Simulation summary

[DFT (r2SCAN)] Ca6Ag3Si5 in Cm: average volume of calcium atoms by Bader partitioning = 14.9 Å³, average volume of silver atoms by Bader partitioning = 25.4 Å³, average volume of silicon atoms by Bader partitioning = 31.4 Å³
[r2SCAN+rVV10] Cs2NaScP2 in Ibam: average volume of cesium atoms by Bader partitioning = 38.7 Å³, average volume of sodium atoms by Bader partitioning = 9.9 Å³, average volume of scandium atoms by Bader partitioning = 12.2 Å³, average volume of phosphorus atoms by Bader partitioning = 42.4 Å³
[DFT (r2SCAN)] Y4Ir2Cu in R-3m: average volume of yttrium atoms by Bader partitioning = 16.4 Å³, average volume of iridium atoms by Bader partitioning = 36.4 Å³, average volume of copper atoms by Bader partitioning = 20.2 Å³
[r2SCAN+rVV10] Gd6NiCl10 in P-1: average volume of gadolinium atoms by Bader partitioning = 18.4 Å³, average volume of nickel atoms by Bader partitioning = 28.3 Å³, average volume of chlorine atoms by Bader partitioning = 32.2 Å³